With DFT-r2SCAN, we obtain for monoclinic LaY5As6 (space group C2/m, #12) a volume of the unit cell of 613.3 Å³ and a number of formula units Z of 2.

Calculations on tetragonal ordered Fe2As0.5P0.5 (space group P4mm, #99) with SevenNet-0 (machine-learned potential) yield a volume of the unit cell of 72.16 Å³ and a number of atoms in the cell of 6.

With DFT-r2SCAN, we obtain for orthorhombic MnCoP2 (space group Pmn2_1, #31) a unit cell volume (8 atoms) of 90.64 Å³ and a volume per atom of 11.33 Å³.

Calculations on TaNbW6 (space group Amm2) with DFT-r2SCAN yield a cell volume (48 atoms) of 785.1 Å³.

With DFT-r2SCAN, we obtain for tetragonal LaPd9Bi2 (space group P4/mmm, #123) a unit-cell volume (Z = 1) of 211.9 Å³.

With DFT-PBEsol, we obtain for Be2ZnAs2 (space group P3m1) a conventional cell volume of 85.61 Å³, a number of atoms in the cell of 5 and a volume per atom of 17.12 Å³.

With r²SCAN+D3(BJ), we obtain for monoclinic MoReSe4 (space group Cm, #8) a unit cell volume of 244.0 Å³ and a number of formula units Z of 2.

With PET-OMat-S (machine-learned potential), we obtain for tetragonal Fe6ZnSi (space group P4/mmm, #123) (remark: doubtful: it relaxed to a cell whose proportions differ from the given one's by over 8%) a unit cell volume (Z = 1) of 91.31 Å³.

Calculations on monoclinic CdZn3Hg2S5Se (space group Cm, #8) with DFT-HSE06 yield a unit cell volume of 556.9 Å³ and a number of formula units Z of 2.

Calculations on tetragonal RbK2TaSe4 (space group I-42m, #121) with N12 yield a cell volume V (Z = 2) of 600.1 Å³.

Calculations on rock-salt InN (space group Fm-3m) with PW91 yield a unit-cell volume (Z = 4) of 103.6 Å³ and a volume per atom of 12.95 Å³.

Calculations on cubic RbK3Cl4 (space group Pm-3m, #221) with DFT-HSE06 yield a unit cell volume of 266.5 Å³ and a number of formula units Z of 1.

With DFT-HSE06, we obtain for CsCl-type PdAl a unit-cell volume (2 atoms) of 28.45 Å³.

Calculations on B19 VPt with DFT-r2SCAN yield a volume of the conventional unit cell (Z = 2) of 56.21 Å³.

Calculations on monoclinic MgZn4CdS6 (space group C2, #5) with MACE-MPA-0 (machine-learned potential) yield a unit-cell volume (Z = 2) of 517.6 Å³ and a volume per atom of 21.56 Å³.

With SevenNet-l3i5 (machine-learned potential), we obtain for hexagonal CaPdAs (space group P-6m2, #187) a cell volume V (Z = 1) of 65.46 Å³.

Calculations on LaAs3O8 (space group Cm) with DFT-PBEsol yield a volume of the unit cell of 301.8 Å³ and a number of formula units Z of 2.

With SevenNet-0 (machine-learned potential), we obtain for tetragonal ordered SnZr0.5Ti0.5O3 (space group P4mm, #99) a cell volume V of 142.7 Å³ and a number of atoms in the cell of 10.

Calculations on trigonal Bi2S3 (space group P-3m1, #164) with r²SCAN+D4 yield a conventional cell volume of 133.5 Å³ and a number of atoms in the cell of 5.

Calculations on orthorhombic Ti2BN (space group Cmcm, #63) with DFT-PBEsol yield a unit-cell volume (Z = 4) of 158.5 Å³ and a volume per atom of 9.906 Å³.

With DFT-r2SCAN, we obtain for LiSrBi (space group Pnma) a conventional cell volume (Z = 4) of 348.5 Å³.

With DFT-r2SCAN, we obtain for orthorhombic Li5InO4 (space group Pmmn, #59) a unit cell volume of 212.0 Å³ and a number of formula units Z of 2.

Calculations on rhombohedral CdInPS (space group R3m, #160) with DFT-r2SCAN yield a unit cell volume (hexagonal axes, Z = 3) of 307.4 Å³ and a volume per atom of 25.62 Å³.

Calculations on orthorhombic LiIrO3 (space group Fddd, #70) with DFT-r2SCAN yield a unit cell volume of 888.0 Å³ and a number of formula units Z of 16.

Calculations on monoclinic GaSiBr3 (space group P2_1/m, #11) with r²SCAN+rVV10 yield a unit cell volume (20 atoms) of 604.2 Å³.

Calculations on monoclinic Na2TeO3 (space group P2_1/c, #14) with r²SCAN+rVV10 yield a volume of the unit cell of 334.8 Å³ and a number of formula units Z of 4.

Calculations on trigonal La2PI2 (space group P-3m1, #164) with optB86b-vdW yield a unit cell volume of 174.1 Å³, a number of formula units Z of 1 and a volume per atom of 34.81 Å³.

Calculations on WC-type VN with DFT-r2SCAN yield a unit cell volume (Z = 1) of 16.96 Å³.

With r²SCAN+rVV10, we obtain for tetragonal Li2MgSiSe4 (space group I-4, #82) a volume of the conventional unit cell of 374.9 Å³ and a number of atoms in the cell of 16.

With DFT-PBE, we obtain for rhombohedral ReCl3 (space group R-3m, #166) (remark: it relaxed far from the starting structure) a unit cell volume (hexagonal axes, Z = 18) of 2290 Å³ and a volume per atom of 31.81 Å³.

Calculations on orthorhombic Cd2Br3Cl (space group Fmm2, #42) with SevenNet-l3i5+D3(BJ) (machine-learned potential) yield a volume of the conventional unit cell of 777.0 Å³ and a number of formula units Z of 4.

With r²SCAN+D3(BJ), we obtain for monoclinic In3GaTeSe3 (space group Pm, #6) a cell volume V of 479.8 Å³, a number of formula units Z of 2 and a volume per atom of 29.99 Å³.